Q: What does r2SCAN give for Ho3CuSiS7 (P63)?
A: The Ho 5d PDOS per atom integrated over occupied states is 1.8, the Cu 3d PDOS per atom integrated over occupied states is 9.7, the occupied Cu 3d band centre relative to the VBM is -1.83 eV, the Si 3p PDOS per atom integrated over occupied states is 2.2, the S 3p PDOS per atom integrated over occupied states is 4.7 and the occupied S 3p band centre relative to the VBM is -2.85 eV.

Task: estimate the r2SCAN+rVV10 result for C19H38O7 (P1, No. 1).
Answer: mean Bader charge on carbon atoms 0.11 e, mean Bader charge on hydrogen atoms 0.17 e and mean Bader charge on oxygen atoms -1.22 e

Task: estimate the r2SCAN result for Pt3IrNi2 (Cmmm, No. 65).
Answer: net magnetization 0.4 Bohr magnetons per atom

Task: estimate the r2SCAN result for CoFe2MgC (P4/mmm, No. 123).
Answer: Co-site V_zz -4.27 ×10²¹ V/m², cobalt electric field gradient (EFG) asymmetry parameter 0.59, absolute value of eQV_zz/h at the cobalt nucleus 43.3 MHz, highest Co NQR frequency 8.95 MHz, C-site V_zz 0.55 ×10²¹ V/m² and carbon electric field gradient (EFG) asymmetry parameter 0.41

Task: estimate the r2SCAN result for Sn2InPd2RhLa3 (Amm2, No. 38).
Answer: mean Bader charge on lanthanum atoms 1.44 e, mean Bader charge on rhodium atoms -1.10 e, mean Bader charge on palladium atoms -1.23 e, mean Bader charge on indium atoms -0.15 e and mean Bader charge on tin atoms -0.29 e

Task: estimate the r2SCAN+rVV10 result for GaGeS (R-3m, No. 166) (absolute temperature 300 K).
Answer: κ_L 16 W/(m K), lattice contribution to thermal conductivity in the isotopically pure limit 17 W/(m K), κ_ph with boundary scattering for 100 nm grains 8.4 W/(m K), lattice heat diffusivity 9.2 mm²/s, C_V/V 1.70 MJ/(m³ K) and heat-capacity-weighted anharmonic phonon linewidth as a percentage of frequency 0.62

Task: estimate the r2SCAN result for Mn3Fe4Co8Ni (Pm-3m).
Answer: maximum atomic magnetic moment μ_max 3.25 Bohr magnetons, net magnetization 2.25 T, modulus of the electron spin polarization P(E_F) 17 % and magnetic energy difference ΔE = E_other − E_FM (lowest-energy other order) 256 meV per magnetic atom

Q: What does r2SCAN give for a Ni contact to AlGaN2(000-1)?
A: The interfacial energy is 2.32 J/m^2.

Task: estimate the r2SCAN+rVV10 with HSE06 band edges result for an orthorhombic Zn2PN3(100)/cubic TlCl(110) junction.
Answer: valence band lineup (Zn2PN3 measured from TlCl) -0.03 eV and conduction band lineup (Zn2PN3 measured from TlCl) 1.92 eV

Q: What does r2SCAN give for cobalt monoaluminide(015) (Imma, No. 74)?
A: The surface energy per unit area is 2.3 J/m^2.

Q: What does RPA@PBEsol give for D03 Fe3Ge (remark: doubtful: it includes the strain energy of another functional's geometry)?
A: The enthalpy of formation is -0.1 eV atom⁻¹.

Q: What does r2SCAN+U give for CePb2RbCl8 (P2/m, No. 10)?
A: The enthalpy of formation is -1.9 eV atom⁻¹.

Q: What does r2SCAN+U give for RuMnCaSrO6 (P21, No. 4)?
A: The free-carrier plasma frequency is 1.80 eV, the r.m.s. Fermi speed is 3.86 ×10⁵ m/s, the ρλ is 62.7 ×10⁻¹⁶ Ω m², the minimum plasma frequency is 1.41 eV, the maximum Drude plasma frequency is 1.97 eV and the figure of merit ρλ along the optimal transport axis is 51.1 ×10⁻¹⁶ Ω m².

Q: What does r2SCAN give for NiNa2O2 (R-3m, No. 166) (remark: without LO-TO splitting)?
A: The highest optical phonon frequency at Γ is 452 cm-1.

Q: What does mTASK give for TaCu3S2Te2 (Cmm2, No. 35) (at 2 GPa)?
A: The computed energy gap is 1.7 eV.

Q: What does r2SCAN give for normal spinel V2ZnO4 (remark: the magnetic order is undecided)?
A: The net magnetization is 0.0 Bohr magnetons per atom.